Computed values

Within MACE-MPA-0+D3(BJ) (machine-learned potential), lithium gallium oxide (I4$_{1}$/amd, no. 141) is found to have a cell volume (16 atoms) of 139.1 Å³.
C11H11BrN2O2S (P-1) was studied in r2SCAN+rVV10, where its cell volume equals 600.9 Å³ and its number of formula units Z equals 2.
Within PET-OMAD-S (machine-learned potential), CdSnPAs (R3m, no. 160) is found to have a cell volume (hexagonal axes) of 321.1 Å³ and a number of formula units Z of 3.
Within GGA-PBEsol, Sr$_{3}$RuS$_{6}$ (R$\bar{3}$c, no. 167) is found to have a cell volume (hexagonal axes) of 1272 Å³ and a number of formula units Z of 6.
Within GGA-PBEsol, InSn (Pm$\bar{3}$m, no. 221) is found to have a cell volume (2 atoms) of 52.26 Å³.
Within r²SCAN, Ag$_{2}$Pd$_{2}$RhO$_{6}$ (C2/m, no. 12) is found to have a cell volume (22 atoms) of 307.3 Å³ and a volume per atom of 13.97 Å³.
Within GGA-PBEsol, Pb$_{5}$Hg$_{2}$S$_{6}$Se (Imm2, no. 44) is found to have a cell volume of 905.5 Å³ and a number of atoms in the cell of 28.
In$_{6}$AsP$_{5}$ (P31m, no. 157) was studied in r2SCAN+rVV10, where its cell volume (Z = 1) equals 310.8 Å³ and its volume per atom equals 25.90 Å³.
Within rVV10, ScBiH$_{2}$ClI$_{3}$ (P3m1, no. 156) is found to have a cell volume (16 atoms) of 393.9 Å³.
Within GGA-PBEsol, Rb2Zn2P2Cl (I4/mmm) is found to have a cell volume (14 atoms) of 333.3 Å³.
Within PBEsol+D3(BJ), rock-salt strontia is found to have a cell volume of 131.9 Å³ and a number of atoms in the cell of 8.
Nb$_{2}$Co$_{3}$Ge (P6$_{3}$/mmc, no. 194) was studied in r²SCAN, where its cell volume equals 155.0 Å³ and its number of formula units Z equals 2.
Within HSE, MgZr$_{3}$ (Cmcm, no. 63) is found to have a cell volume of 367.6 Å³ and a number of formula units Z of 4.
Within r²SCAN, Y2ZnGa2 (P4/mbm) is found to have a cell volume of 215.1 Å³ and a number of formula units Z of 2.
Within HSE, KGaTe$_{2}$ (I4/mcm, no. 140) is found to have a cell volume (16 atoms) of 525.9 Å³ and a volume per atom of 32.87 Å³.
Within GGA-PBEsol, ordered Mg$_{0.75}$Hg$_{0.25}$O (P3m1, no. 156) is found to have a cell volume of 104.9 Å³ and a number of atoms in the cell of 8.